| formula | symmetry | theory | remark | result |
|---|---|---|---|---|
| SiH₃(OH) | Cc, no. 9 | rev-vdW-DF2 | - | volume of the unit cell (Z = 4) 267.8 Å³ |
| Ga2SeTe2 | Imm2 | MACE-MPA-0 (machine-learned potential) | - | volume of the unit cell (10 atoms) 307.6 Å³ |
| Tl2Ba2Te3 | I213 | r2SCAN+rVV10 | - | unit cell volume (28 atoms) 1109 Å³; volume per atom 39.60 Å³ |
| wurtzite cadmium(II) selenide | P6₃mc, no. 186 | DFT (PBEsol) | - | unit cell volume (4 atoms) 113.0 Å³ |
| GaB3N3P | P3m1 | r2SCAN+D3(BJ) | - | cell volume V (8 atoms) 104.7 Å³ |
| LiCrO2 | Fd-3m | r2SCAN+U | - | unit-cell volume (64 atoms) 556.8 Å³ |
| Ti₃Sn₂O₁₀ | Cmm2, no. 35 | r2SCAN meta-GGA | - | unit cell volume 664.8 Å³; number of formula units Z 4 |
| MgSc | R3̄m, no. 166 | rev-vdW-DF2 | - | unit-cell volume (hexagonal axes, 6 atoms) 139.7 Å³; volume per atom 23.28 Å³ |
| AlB₃As₄ | Imm2, no. 44 | PET-MAD-S 1.6+D3(BJ) (machine-learned potential) | doubtful: it relaxed to a cell whose proportions differ from the given one's by over 8% | conventional cell volume (Z = 2) 322.4 Å³; volume per atom 20.15 Å³ |
| Y3LuO8 | Cm | MACE-MPA-0 (machine-learned potential) | - | conventional cell volume (Z = 2) 312.2 Å³ |
| La2S3 | R-3c | OFR2 | - | unit-cell volume (hexagonal axes, 30 atoms) 861.9 Å³ |
| Ta₄VFe₃ | I4/mmm, no. 139 | DFT (PBEsol) | - | cell volume V (32 atoms) 451.2 Å³; volume per atom 14.10 Å³ |
| Ba₂Au₃Se₂Te₂ | I4/mmm, no. 139 | r2SCAN meta-GGA | - | unit cell volume 592.0 Å³; number of formula units Z 2 |
| ordered Al₀.₅Ga₀.₅P | P4̄m2, no. 115 | PET-OMAD-S (machine-learned potential) | - | cell volume V (4 atoms) 81.18 Å³; volume per atom 20.29 Å³ |
| CoMoOF₅ | P1, no. 1 | r2SCAN+U+rVV10 | - | cell volume 101.2 Å³; number of formula units Z 1 |
| Zr₄In₂CO | P3̄m1, no. 164 | r2SCAN+SOC | - | unit cell volume 142.9 Å³; number of formula units Z 1; volume per atom 17.86 Å³ |
| Cs3GaCl6 | Fm-3m | PBE+D3(BJ) | - | unit cell volume (Z = 4) 1407 Å³ |
| SrNiAuZn | R3m | DFT (PBEsol) | - | cell volume (hexagonal axes) 251.6 Å³; number of formula units Z 3; volume per atom 20.97 Å³ |
| SiO(SO₄) | C2/c, no. 15 | DFT (PBE) | - | volume of the conventional unit cell 294.0 Å³; number of atoms in the cell 28; volume per atom 10.50 Å³ |
| LiCuO₂ | C2/m, no. 12 | PET-OMAD-S (machine-learned potential) | - | unit-cell volume 74.32 Å³; number of atoms in the cell 8; volume per atom 9.290 Å³ |
| Mg3ZnO4 | P3m1 | rigid-ion Morse (force field) | - | cell volume (8 atoms) 95.62 Å³; volume per atom 11.95 Å³ |
| NiAs-type PtSb | - | DFT (PBEsol) | - | unit cell volume (Z = 2) 82.31 Å³ |
| thallium(I) hexafluorosilicate | Fm3̄m, no. 225 | r2SCAN meta-GGA | - | conventional cell volume (36 atoms) 601.6 Å³; volume per atom 16.71 Å³ |
| TaPdIn | F-43m | r2SCAN meta-GGA | - | volume of the unit cell 237.8 Å³; number of atoms in the cell 12 |